First-principles data

Q: What does DFT-r2SCAN give for the point defect P_i in Hf3BN2 [Immm, #71] (remark: with one N atom pushed out of its site, with the framework broken)?
A: The binding energy of a single interstitial P atom is -3.23 eV.

Q: What does DFT-r2SCAN give for interstitial P in BaNiGe [Pnma] (remark: with the framework broken)?
A: The binding energy of a single interstitial P atom is 0.48 eV.